Formula & Space group & Method & Result \\
\hline
AgCuIn2Te4 & I-4 & r2SCAN+rVV10 & rms displacement at 298 K (Ag, c) 0.161 Å; rms displacement at 298 K (Ag, perpendicular to c) 0.167 Å; rms displacement at 298 K (Cu, c) 0.144 Å; rms displacement at 298 K (Cu, perpendicular to c) 0.148 Å; rms displacement at 298 K (In, c) 0.127 Å; rms displacement at 298 K (In, perpendicular to c) 0.130 Å \\
GaGeO3 & P-31m & r²SCAN & rms displacement at 298 K (Ga, c) 0.080 Å; rms displacement at 298 K (Ga, perpendicular to c) 0.059 Å; rms displacement at 298 K (Ge, c) 0.058 Å; rms displacement at 298 K (Ge, perpendicular to c) 0.062 Å; rms displacement at 298 K (O, c) 0.084 Å; rms displacement at 298 K (O, perpendicular to c) 0.069 Å \\